Computed values

Calculations on Ga2Ta3 (space group P4/mbm) with r²SCAN yield a phonon-limited resistivity at 300 K of 17.0 μΩ cm.